crystal & space group & theory & result \\
\hline
HgSiCS & P3m1 & PBEsol & cell volume (Z = 1) 62.67 Å³; volume per atom 15.67 Å³ \\
Mg$_3$CdV$_4$F$_{16}$ (magnesium cadmium vanadium fluoride) & Cmm2 & r2SCAN+U & cell volume (48 atoms) 586.1 Å³; volume per atom 12.21 Å³ \\
Pd-Hg compound PdHg$_2$ & P4/mmm & r2SCAN & cell volume 66.84 Å³; number of atoms in the cell 3 \\
Rb$_4$NaH$_5$ (rubidium sodium hydride) & R$\bar{3}$m & PBEsol & cell volume (hexagonal axes) 700.9 Å³; number of formula units Z 3 \\